WC gives B2 WMo a mean density of states in a window of roughly ±0.4 eV centred on EF of 0.541 states/eV per atom. hybrid DFT (HSE06) predicts that WTeSe [P6_3mc] has a calculated direct gap Eg^dir of 1.71 eV.